Ba-In-Sn compound BaIn4Sn2 (Cmmm); DFT-r2SCAN; C44: -1.6 GPa; C55: 5.0 GPa; C66: 5.4 GPa
HfPSe (Immm); DFT-r2SCAN; N_5d(E_F) of Hf in states/(eV·Hf atom): 0.19; N_3p(E_F) of P in states/(eV·P atom): 0.14; N_4p(E_F) of Se in states/(eV·Se atom): 0.072
Zr-Ir-Pd-In compound ZrIrPdIn (F-43m); DFT-r2SCAN; real part of the dielectric constant at a wavelength of 633 nm: 1.6; imaginary part of the dielectric constant at a wavelength of 633 nm: 15
MgFeP (Pnma); DFT-r2SCAN; maximum ρλ over the transport axes: 26.3 ×10⁻¹⁶ Ω m²
sodium thallium fluoride Na4TlF5 (C2/m); DFT-r2SCAN; thallium 6s occupation number per atom: 1.7; mean energy of the filled thallium 6s states measured from the valence band edge: -2.84 eV; thallium 6p occupation number per atom: 0.6; mean energy of the filled thallium 6p states measured from the valence band edge: -3.26 eV; fluorine 2p occupation number per atom: 5.8; mean energy of the filled fluorine 2p states measured from the valence band edge: -2.67 eV
(30-31)-oriented molybdenum phosphide surface (P-6m2); DFT-r2SCAN; surface energy: 2.29 J/m²
C17H15ClO (P-1); r²SCAN+rVV10; average QTAIM charge of C: 0.04 e; average QTAIM charge of H: 0.06 e; average QTAIM charge of O: -1.19 e; average QTAIM charge of Cl: -0.27 e
zirconium aluminum nitride Zr3AlN (Cmcm), (110) surface plane, 12.8 Å thick film; DFT-HSE06 (remark: doubtful: it includes the strain energy of another functional's geometry); surface energy: 2.22 J/m²
titanium telluride Ti5Te (Cmmm), (110) surface plane, terminated by half a plane of Te, with Ti beneath; DFT-r2SCAN; outward displacement of the outermost Te atoms relative to the slab centre: -0.04 Å
BeCu2GeS4 (I-42m); GW (G0W0@r²SCAN); Z(VBM): 0.71; renormalisation factor Z at the conduction-band minimum: 0.75
trifluorosulfonium tetrafluoroborate (R3); DFT-HSE06; calculated band gap: 7.46 eV
R-3m NaHoS2(10-14) on Fd-3m ZnAl2O4(100); r²SCAN+rVV10 with HSE06 band edges (remark: 4f levels left out); VBM of NaHoS2 relative to ZnAl2O4: 1.44 eV; CBM of NaHoS2 relative to ZnAl2O4: -1.49 eV